First-principles data

ordered In<sub>0.4</sub>Al<sub>0.6</sub>As in I-4m2 was studied in r2SCAN, where its frequency of the lowest Γ-point optical mode (negative values denote imaginary frequencies) equals 52.18 cm⁻¹, its average linear thermal expansion coefficient at 300 K equals 4.269 ×10⁻⁶ K⁻¹, its overall Grueneisen parameter (T = 300 K) equals 0.580, its C<sub>p</sub> at 300 K equals 45.54 J/(mol K) and its 298.15 K entropy equals 63.76 J/(mol K).

Within r²SCAN+rVV10, Au<sub>2</sub>GeTe<sub>3</sub> in Imm2 is found to have an energy above hull (E<sub>hull</sub>) of 96 meV/atom, a cohesion energy of 3.18 eV per atom, a density of states at the Fermi level of 0.24 per eV per atom, a Sommerfeld parameter γ from the bare DOS at E<sub>F</sub> of 3.36 mJ/(mol K²), a ρ of 7.86 g cm⁻³ and a formation energy with SOC of 0.026 eV per atom.

Within r2SCAN, MgIn<sub>2</sub>O<sub>4</sub> (magnesium indate) in Imma is found to have a vibrational entropy at 50 K of 7.7 J/(mol K), a vibrational entropy at 100 K of 30.8 J/(mol K), a vibrational entropy at 200 K of 86.1 J/(mol K), a vibrational entropy at 298 K of 135.1 J/(mol K), a vibrational entropy at 600 K of 240.8 J/(mol K) and a vibrational entropy at 1000 K of 326.2 J/(mol K).

Within PBEsol+DMFT, TiTa<sub>7</sub> in P4/mmm is found to have a Sommerfeld constant of 30.912 mJ/(mol K²).

Sc<sub>3</sub>YAl<sub>2</sub>N<sub>6</sub> in P-3m1 was studied in r2SCAN, where its frequency of the lowest Γ-point optical mode (negative values denote imaginary frequencies) equals 99.12 cm⁻¹, its average linear thermal expansion coefficient at 300 K equals 8.584 ×10⁻⁶ K⁻¹, its overall Grueneisen parameter (T = 300 K) equals 1.943, its C<sub>p</sub> at 300 K equals 228.2 J/(mol K) and its 298.15 K entropy equals 195.6 J/(mol K).

The (110) surface of HfNi<sub>2</sub>Ga in Fm-3m (film 4.2 angstroms in thickness) was studied in PBEsol+DMFT, where its Sommerfeld constant equals 13.048 mJ/(mol K²).

TiIrSn in Pnma was studied in r2SCAN, where its energy above hull (E<sub>hull</sub>) equals 261 meV/atom, its cohesion energy equals 5.49 eV per atom, its density of states at the Fermi level equals 0.55 per eV per atom, its Sommerfeld parameter γ from the bare DOS at E<sub>F</sub> equals 3.93 mJ/(mol K²), its ρ equals 11.09 g cm⁻³ and its formation energy with SOC equals -0.456 eV per atom.

Within r2SCAN, SrCa3Ir in C2/m is found to have an energy above hull (E<sub>hull</sub>) of 16 meV/atom, a cohesion energy of 3.28 eV per atom, a density of states at the Fermi level of 0.53 per eV per atom, a Sommerfeld parameter γ from the bare DOS at E<sub>F</sub> of 6.25 mJ/(mol K²), a ρ of 3.75 g cm⁻³ and a formation energy with SOC of -0.224 eV per atom.

Within r2SCAN, Cs<sub>2</sub>S<sub>2</sub>O<sub>6</sub> (caesium dithionate) in P6<sub>3</sub>mc is found to have a heat capacity at constant volume (50 K) of 78 J/(mol K), a heat capacity at constant volume (100 K) of 115 J/(mol K), a heat capacity at constant volume (200 K) of 153 J/(mol K), a heat capacity at constant volume (298 K) of 178 J/(mol K), a heat capacity at constant volume (600 K) of 218 J/(mol K) and a heat capacity at constant volume (1000 K) of 236 J/(mol K).

Sc<sub>2</sub>Rh<sub>6</sub>B in Fm-3m was studied in PBEsol+DMFT, where its Sommerfeld constant equals 15.858 mJ/(mol K²).

CsCu2CoBr8 in P-1 was studied in r²SCAN+U+rVV10, where its energy above hull (E<sub>hull</sub>) equals 124 meV/atom, its density of states at the Fermi level equals 0.31 per eV per atom, its Sommerfeld parameter γ from the bare DOS at E<sub>F</sub> equals 8.8 mJ/(mol K²) and its ρ equals 4.28 g cm⁻³.

Mg<sub>3</sub>HfFe<sub>8</sub> in R3m was studied in r2SCAN, where its energy above hull (E<sub>hull</sub>) equals 123 meV/atom, its cohesion energy equals 4.01 eV per atom, its density of states at the Fermi level equals 0.75 per eV per atom, its Sommerfeld parameter γ from the bare DOS at E<sub>F</sub> equals 21.2 mJ/(mol K²), its ρ equals 6.73 g cm⁻³ and its formation energy with SOC equals 0.055 eV per atom.

Cs<sub>2</sub>Mn<sub>3</sub>Te<sub>4</sub> in Ibam was studied in r²SCAN+rVV10, where its vibrational entropy at 50 K equals 90.0 J/(mol K), its vibrational entropy at 100 K equals 196.2 J/(mol K), its vibrational entropy at 200 K equals 333.0 J/(mol K), its vibrational entropy at 298 K equals 419.4 J/(mol K), its vibrational entropy at 600 K equals 573.3 J/(mol K) and its vibrational entropy at 1000 K equals 687.6 J/(mol K).

Within PBEsol+DMFT, V<sub>2</sub>MoS<sub>5</sub>Te in P3m1 is found to have a Sommerfeld constant of 36.459 mJ/(mol K²).

MoCo2 in Immm (+3% biaxial strain in the (001) plane) was studied in PBEsol+DMFT, where its Sommerfeld constant equals 24.387 mJ/(mol K²).

6H-perovskite Ba<sub>3</sub>YIr<sub>2</sub>O<sub>9</sub> was studied in r2SCAN, where its vibrational entropy at 50 K equals 40 J/(mol K), its vibrational entropy at 100 K equals 122 J/(mol K), its vibrational entropy at 200 K equals 267 J/(mol K), its vibrational entropy at 298 K equals 381 J/(mol K), its vibrational entropy at 600 K equals 615 J/(mol K) and its vibrational entropy at 1000 K equals 800 J/(mol K).